First-principles data

Formula; Space group; Method; Remark; Result
Nb₄AlC₃ MAX phase; -; PET-OMat-S (machine-learned potential); -; "unit cell volume 210.5 Å³; number of formula units Z 2"
cubic Mg₆GeO₈; #225; rigid-ion Morse (force field); -; "unit cell volume 608.9 Å³; number of atoms in the cell 60"
rhombohedral K₃PbRh₃O₈; #166; r2SCAN; -; "unit cell volume (hexagonal axes) 627.3 Å³; number of formula units Z 3"
tetragonal LiCaHfPd; #129; PBEsol; -; "unit cell volume 176.7 Å³; number of formula units Z 2"
tetragonal Au₃In₃N₂Sb₂; #99; PET-MAD-S 1.6 (machine-learned potential); -; "unit cell volume 207.1 Å³; number of atoms in the cell 10; volume per atom 20.71 Å³"
monoclinic Sn₂VO₃(BO₃); #14; r²SCAN+rVV10; -; "unit cell volume 474.8 Å³; number of atoms in the cell 40"
monoclinic BaIrSO; #11; vdW-DF-cx; -; unit cell volume (Z = 2) 158.6 Å³
tetragonal Zr₂Ge; #140; optB86b-vdW; -; unit cell volume (12 atoms) 238.8 Å³
L1₂-ordered Pt₃Ag; -; vdW-DF3-opt2; -; "unit cell volume 62.57 Å³; number of atoms in the cell 4"
tetragonal BaFe₂Si₂N; #139; HSE06; doubtful; unit cell volume (Z = 2) 203.4 Å³
trigonal TiV₃Pb₂Ge₂; #156; LDA; -; "unit cell volume (8 atoms) 139.5 Å³; volume per atom 17.44 Å³"
hexagonal RbNiO₃; #194; r2SCAN; -; "unit cell volume 149.7 Å³; number of atoms in the cell 10"